We ran HSE06 + spin-orbit coupling on the CdS0.1875Se0.8125/In0.8125Al0.1875P0.75Sb0.25 heterojunction, coherently strained to (110)-oriented GaSb (remark: this method failed a lab check: barrier for electrons) and found that its conduction band step from CdS0.1875Se0.8125 to In0.8125Al0.1875P0.75Sb0.25 is 0.185 eV.
When monoclinic RhAu2In2Bi2 (C2/m) is calculated with r2SCAN, the elastic modulus c46 is 19.4 GPa.
When orthorhombic Pt31GeS32 (Amm2) is calculated with r2SCANh, the heat of formation is -0.60 eV atom⁻¹.
When electrons in the conduction band of rhombohedral CaBi2Se4 (R-3m) is calculated with HSE06 + spin-orbit coupling, the (PF/τ)_max (300 K) is 2.0 ×10¹⁰ W/(m K² s).
We ran r2SCAN+SOC on Rb3MnH6 (Fm-3m) and found that its magnetic moment per atom is 0.20 μB per atom.
We ran r2SCAN on a neutral vacancy on the Rh sublattice in cubic HfRuRhSn (F-43m) (rhodium chemical potential at its upper limit) and found that its formation energy without structural relaxation is 1.17 eV.
We ran HSE06 on orthorhombic K2Ag2HfTe4 (C222) and found that its theoretical electronic band gap is 1.99 eV.
We ran r2SCAN on monoclinic CdGeAsP (Cc) (600 K) and found that its grain-interior phonon thermal conductivity parallel to a at 100 nm grain size is 1.9 W/m·K, its intragrain lattice thermal conductivity along b for a grain size of 100 nm is 1.8 W/m·K and its single-grain lattice thermal conductivity κl (c axis, 100 nm grain) is 1.9 W/m·K.